[PBE] Re2SeTe3 (P3m1, trigonal) (remark: another spin order may be lower): total spin moment = 1.03 μB per formula unit
[r2SCAN] Zn2InAsN4 (I-4): net moment per formula unit = 0.00 μB
[r2SCAN+rVV10] Ag2In2Se3S (C2): net moment = 0.00 μB/formula unit
[rev-vdW-DF2] KP4O6Cl (P6/mmm, hexagonal): magnetic moment = 0.00 μB per formula unit